compound & symmetry & method & remark & result \\
\hline
NaLi5MgTe4 & P21/m & optB86b-vdW & - & mass density 3.55 g/cm3; energy above the lowest-energy combination of other phases -3 meV/atom \\
NaFe$_3$Ni$_4$Sb$_4$ & P$\bar{4}$3m & DFT (r2SCAN) & - & mass density 7.34 g/cm3; energy above the lowest-energy combination of other phases 134 meV/atom; cohesive energy E$_c$ 3.75 eV atom⁻¹; electronic DOS g(E$_F$) 0.46 per eV per atom \\
a-Ta$_{0.83}$Al$_{0.17}$O$_{2.33}$ & - & r²SCAN+rVV10 & a learned potential made the glass & ρ 6.96 g/cm3 \\
a-As$_{49}$Se$_{51}$ & - & r²SCAN+rVV10 & a learned potential made the glass & ρ 4.47 g/cm3 \\
a-Al$_{0.66}$Hf$_{0.24}$Y$_{0.1}$O$_{1.62}$ & - & r²SCAN+rVV10 & a learned potential made the glass & ρ 5.17 g/cm3 \\
Y3Rh2AuIn3 & P-62m & DFT (r2SCAN) & - & mass density 8.601 g/cm3; average nearest-neighbor distance 2.889 angstrom; lattice constant a 7.656 angstrom; cell length c 3.856 angstrom; Au-site bond length averaged over the 9 nearest neighbours 2.922 angstrom \\
B$_{24}$Fe$_{64}$Ta$_{12}$ metallic glass & - & DFT (r2SCAN) & a learned potential made the glass & ρ 9.089 g/cm3; average CN 11.94; average bond distance 2.492 angstrom; formation energy E$_f$ -0.002 eV atom⁻¹ \\
BaSrRhNiO$_6$ & F$\bar{4}$3m & DFT (PBEsol) & - & mass density 6.699 g/cm3; Rh-site bond length averaged over the 6 nearest neighbours 1.952 angstrom \\
LaRu2Ge2 & I4/mmm & DFT (r2SCAN) & - & mass density 8.58 g/cm3; energy above the lowest-energy combination of other phases -129 meV/atom; cohesive energy E$_c$ 5.59 eV atom⁻¹; electronic DOS g(E$_F$) 0.38 per eV per atom \\
InSb$_3$Se$_6$ & R3m & r²SCAN+rVV10 & - & mass density 5.92 g/cm3; energy above the lowest-energy combination of other phases 17 meV/atom; cohesive energy E$_c$ 3.10 eV atom⁻¹ \\
YMnInO5 & Cm & r²SCAN+U & - & mass density 5.93 g/cm3; energy above the lowest-energy combination of other phases 113 meV/atom \\
Cu$_7$Au & P$\bar{6}$m2 & DFT (r2SCAN) & - & mass density 10.78 g/cm3; average nearest-neighbor distance 2.552 angstrom; lattice constant a 5.200 angstrom; cell length c 4.221 angstrom; Au-site bond length averaged over the 12 nearest neighbours 2.612 angstrom \\
a-Hf$_{0.45}$Al$_{0.33}$La$_{0.22}$O$_{1.725}$ & - & r²SCAN+rVV10 & a learned potential made the glass & ρ 6.984 g/cm3; E 127.786 GPa; average cation coordination 5.899; average bond distance 2.138 angstrom; formation energy E$_f$ -3.596 eV atom⁻¹ \\
BaN$_2$ (barium diazenide) & C2/c & r²SCAN+rVV10 & - & mass density 5.02 g/cm3; cohesive energy E$_c$ 4.70 eV atom⁻¹; electronic DOS g(E$_F$) 0.224 per eV per atom \\
KLiHgSe$_2$ & I$\bar{4}$m2 & DFT (r2SCAN) & - & mass density 5.168 g/cm3; average nearest-neighbor distance 2.868 angstrom; lattice constant a 4.295 angstrom; cell length c 14.10 angstrom; Hg-site bond length averaged over the 4 nearest neighbours 2.689 angstrom \\
LaIn$_7$Ga$_{24}$O$_{48}$ & Cm & B3LYP & - & mass density 5.64 g/cm3; energy above the lowest-energy combination of other phases 105 meV/atom \\
Gd2Ni2O5 & C2/c & DFT (r2SCAN) & - & mass density 7.98 g/cm3; energy above the lowest-energy combination of other phases 86 meV/atom; cohesive energy E$_c$ 6.01 eV atom⁻¹ \\
Ni$_8$ZnHg$_5$Ge$_2$ & Amm2 & DFT (r2SCAN) & - & mass density 12.28 g/cm3; average nearest-neighbor distance 2.550 angstrom; lattice constant a 6.125 angstrom; lattice parameter b 6.191 angstrom; cell length c 12.00 angstrom; average distance between Zn and its 12 nearest neighbours 2.735 angstrom \\
NaIrO3 & Cmcm & DFT (r2SCAN) & - & mass density 7.84 g/cm3; energy above the lowest-energy combination of other phases -7 meV/atom; cohesive energy E$_c$ 4.53 eV atom⁻¹; electronic DOS g(E$_F$) 0.47 per eV per atom \\
CaIn2CrF6 & Pmmn & r²SCAN+U & - & mass density 4.33 g/cm3 \\
ZnHfO$_3$ & R3c & DFT (r2SCAN) & - & mass density 8.40 g/cm3; cohesive energy E$_c$ 6.15 eV atom⁻¹ \\
a-Al$_{0.84}$Y$_{0.16}$O$_{1.5}$ & - & r²SCAN+rVV10 & a learned potential made the glass & ρ 3.599 g/cm3; E 148.306 GPa; average cation coordination 4.842; average bond distance 1.919 angstrom; formation energy E$_f$ -3.338 eV atom⁻¹ \\
NiWB$_2$O$_7$ & P1 & r²SCAN+U & - & mass density 6.11 g/cm3; energy above the lowest-energy combination of other phases 75 meV/atom \\
Cd$_2$HgZnS$_4$ & Pmm2 & hybrid DFT (HSE06) & - & mass density 5.335 g/cm3; average nearest-neighbor distance 2.453 angstrom; lattice constant a 4.071 angstrom; lattice parameter b 8.173 angstrom; cell length c 5.791 angstrom; average distance between S and its 4 nearest neighbours 2.504 angstrom \\